{"formula": "InGa2P2As", "case": "(100) film, about 8 Å thick (on the ordered crystal's own axes), with N for the outermost As", "xc": "PBE", "mean nearest-neighbour (NN) spacing [Å]": 2.276, "thickness between the outermost atoms [Å]": 6.399, "nearest-neighbour separation between a substitutional atom and the host film [Å]": 1.905}
{"formula": "hexagonal Ti3Co3PbSi2", "sg": "P-62m, no. 189", "xc": "MACE-MPA-0 (machine-learned potential)", "lowest optical phonon frequency at Γ (imaginary shown as negative) [cm-1]": 89.17}
{"formula": "rhombohedral K4NiP2", "sg": "R-3m, no. 166", "xc": "r2SCAN+rVV10", "average volume per atom [Å³ per atom]": 32}
{"formula": "rhombohedral Ca2Ni2Zn15", "sg": "R-3m, no. 166", "xc": "r2SCAN", "average volume per atom [Å³ per atom]": 15}